Br4 Cu2 Zn1 [P-42m, no. 111]; DFT-r2SCAN; unit-cell volume: 176.5 Å³; number of formula units Z: 1
Sr2MnFeO6 [P4/mmm]; DFT-PBEsol; unit cell volume (Z = 1): 109.3 Å³
La1 Si1 Zr1 [P4/nmm, no. 129]; PET-OMAD-S (machine-learned potential); volume of the unit cell (Z = 2): 144.6 Å³; volume per atom: 24.10 Å³
Au2 Ga1 Sc1 [Amm2, no. 38]; DFT-r2SCAN; cell volume: 149.7 Å³; number of formula units Z: 2
S4 Si1 Sr2 [P21, no. 4]; DFT-r2SCAN; unit cell volume (14 atoms): 346.6 Å³; volume per atom: 24.76 Å³
NbNi2Al [P63/mmc]; DFT-PBEsol; unit-cell volume (8 atoms): 106.1 Å³; volume per atom: 13.26 Å³
chalcopyrite CuInSe2 [I-42d]; DFT-PBEsol; unit-cell volume: 385.8 Å³; number of atoms in the cell: 16; volume per atom: 24.11 Å³
HfTi3Ge4 [Pmmm]; DFT-PBEsol; volume of the unit cell (8 atoms): 130.0 Å³; volume per atom: 16.25 Å³
O8 Pb2 Ti3 [C2/m, no. 12]; DFT-PBEsol; unit cell volume: 351.5 Å³; number of atoms in the cell: 26
O12 W1 Y6 [R-3, no. 148]; DFT-r2SCAN; unit-cell volume (hexagonal axes): 769.5 Å³; number of atoms in the cell: 57
TaSiGe2 [R3m]; PET-MAD-S 1.6 (machine-learned potential); volume of the unit cell (hexagonal axes): 274.3 Å³; number of formula units Z: 3
Au1 Ca2 P1 [R3m, no. 160]; DFT-HSE06; cell volume V (hexagonal axes, 12 atoms): 330.9 Å³